Calculated properties

r2SCAN with HSE06 band edges predicts that Ho at the Bi position (Ho$_\text{Bi}$) in SnBiSbO$_{6}$ (P312) (under the most favorable growth conditions for the defect) has an E$_{form}$ at the VBM (q = 0) of 0.14 eV.

r2SCAN+rVV10 gives SnFr$_{2}$As$_{2}$S$_{6}$ (P$\bar{3}$m1) an E above hull of 0.0 meV/atom, a crystallographic density D$_{x}$ of 4.72 g/cm3 and an E$_{form}$ (SOC) of -0.745 eV atom⁻¹.

G0W0@r2SCAN predicts that SrPt2As2 (P21/c) has a G0W0 electron lifetime at 2 eV of 8.1 fs, a mean free path for inelastic scattering of 2 eV electrons at the G0W0 level of 3.3 nm, a mean free path for inelastic scattering of 5 eV electrons at the G0W0 level of 1.14 nm, a G0W0 hole lifetime at 2 eV of 6.6 fs and a G0W0 hole inelastic mean free path at 2 eV of 1.9 nm.

DFT (r2SCAN) gives AuCuPt$_{2}$ (R$\bar{3}$m) a D(E$_{F}$) of 0.43 per eV per atom.

r2SCAN+rVV10 predicts that SnGe$_{2}$As$_{3}$ (C2/m) (temp. 300 K) has a κ$_{L}$ of 11 W/mK, an isotopically pure lattice thermal conductivity of 11 W/mK, a lattice thermal conductivity at a crystallite size of 100 nm of 5.2 W/mK, a phonon thermal diffusivity of 6.9 mm²/s, a volumetric heat capacity at constant volume of 1.55 MJ/(m³ K) and a mode-heat-capacity-weighted average anharmonic linewidth as a percentage of frequency of 0.49.

DFT (r2SCAN) predicts that SnIrSr (C2/m) has a volume of 26.4 Å^3/atom.

DFT (r2SCAN) gives TiSc$_{2}$N$_{3}$ (I4/mmm) an ω$_{p}$ (E ∥ a) of 5.0 eV and a plasma energy along the c axis of 5.0 eV.

r2SCAN+rVV10 gives C$_{16}$H$_{20}$N$_{10}$O$_{8}$Zn (P$\bar{1}$) a principal component of the electric field gradient at the zinc site of 2.15 ×10²¹ V/m², an EFG asymmetry parameter η at the Zn site of 0.40, a Zn quadrupolar coupling constant C$_{Q}$ (absolute value) of 6.33 MHz and a highest Zn NQR frequency of 1.84 MHz.